Calculated properties

tetragonal ScSiZn2 (P4/mmm, #123); PBEsol (remark: without LO-TO splitting); top zone-centre optical mode: 342 cm⁻¹
hexagonal AlGaNi6Si4 (P6/mmm, #191); HISS (remark: without LO-TO splitting); top zone-centre optical mode: 466 cm⁻¹